First-principles data

| Crystal | Space group | Method | Result |
|---|---|---|---|
| Pt5NiSi3 | Amm2 | PET-OMat-S (machine-learned potential) | unit cell volume 259.7 Å³; number of formula units Z 2 |
| HfTiCu | Cmmm, No. 65 | optB88-vdW | unit cell volume (12 atoms) 203.9 Å³; volume per atom 17.00 Å³ |